Calculated properties

At the HSE06 hybrid DFT level, In3TiCu2O6 in C2/m (remark: doubtful) shows a degree of spin polarisation around EF of -0.46 %.

At the HSE06 hybrid DFT level, FeSi in P6/mmm (remark: doubtful) shows a degree of spin polarisation around EF of 23.24 %.

According to HSE06 hybrid DFT, Ti incorporated on the Sc sublattice (Ti_Sc) (14-fold site) in tetragonal Mg4Sc3Ag in P4/mmm (substituted fraction x = 1/12) has a degree of spin polarisation around EF of 7.79 %, a total spin magnetic moment of the cell of 2.019 μ_B and a largest local magnetic moment (spin contribution) of 1.820 μ_B.

According to rMS-RPBEl, cubic Laves phase PuPt2 has a degree of spin polarisation around EF of 85.83 % and a largest local magnetic moment (spin contribution) of 5.179 μ_B.